Simulation summary

C32H28N2O6S2 (space group P-1, no. 2) was studied in r²SCAN+rVV10, where its mean C Bader volume equals 9.4 Å^3, its mean H Bader volume equals 6.7 Å^3, its mean O Bader volume equals 16.0 Å^3, its mean N Bader volume equals 11.1 Å^3 and its mean S Bader volume equals 24.3 Å^3. CaNiSi (space group C2/m) was studied in r2SCAN meta-GGA, where its mean Ca Bader volume equals 14.4 Å^3, its mean Ni Bader volume equals 20.2 Å^3 and its mean Si Bader volume equals 21.8 Å^3. CsK2Ag2Cl7 (space group I4/mmm, no. 139) was studied in r²SCAN+rVV10, where its mean Cs Bader volume equals 33.9 Å^3, its mean K Bader volume equals 22.5 Å^3, its mean Ag Bader volume equals 15.4 Å^3 and its mean Cl Bader volume equals 30.2 Å^3. cesium trivanadate (space group P21/m, no. 11) was studied in r2SCAN meta-GGA, where its mean Cs Bader volume equals 36.0 Å^3, its mean V Bader volume equals 6.8 Å^3 and its mean O Bader volume equals 15.0 Å^3. SrAgGa2Ge (space group Imm2, no. 44) was studied in r2SCAN meta-GGA, where its mean Sr Bader volume equals 19.2 Å^3, its mean Ag Bader volume equals 22.2 Å^3, its mean Ga Bader volume equals 20.1 Å^3 and its mean Ge Bader volume equals 24.6 Å^3. Within r²SCAN+rVV10, Rb3Sn2I5Br2 (space group I4/mmm, no. 139) is found to have a mean Rb Bader volume of 33.9 Å^3, a mean Sn Bader volume of 23.2 Å^3, a mean I Bader volume of 53.7 Å^3 and a mean Br Bader volume of 49.7 Å^3. Cs3Ag2MnBr9 (space group P-3m1, no. 164) was studied in r²SCAN+U+rVV10, where its mean Cs Bader volume equals 36.7 Å^3, its mean Ag Bader volume equals 17.3 Å^3, its mean Mn Bader volume equals 11.5 Å^3 and its mean Br Bader volume equals 34.2 Å^3. Within r2SCAN meta-GGA, KIrO3 (space group Pn-3, no. 201) is found to have a mean K Bader volume of 19.0 Å^3, a mean Ir Bader volume of 11.2 Å^3 and a mean O Bader volume of 12.8 Å^3. Mg3FeO4 (space group P21/m, no. 11) was studied in r²SCAN+U, where its mean Mg Bader volume equals 4.5 Å^3, its mean Fe Bader volume equals 9.2 Å^3 and its mean O Bader volume equals 13.5 Å^3. Zr6Co16Si7 (space group Fm-3m, no. 225) was studied in r2SCAN meta-GGA, where its mean Zr Bader volume equals 14.1 Å^3, its mean Co Bader volume equals 12.2 Å^3 and its mean Si Bader volume equals 12.7 Å^3. AgZn3Al4 (space group C2/m, no. 12) was studied in r2SCAN meta-GGA, where its mean Ag Bader volume equals 18.4 Å^3, its mean Zn Bader volume equals 15.9 Å^3 and its mean Al Bader volume equals 14.6 Å^3. Dy12Mn5C15 (space group P-62m, no. 189) was studied in r2SCAN meta-GGA, where its mean Dy Bader volume equals 15.9 Å^3, its mean Mn Bader volume equals 14.5 Å^3 and its mean C Bader volume equals 14.4 Å^3.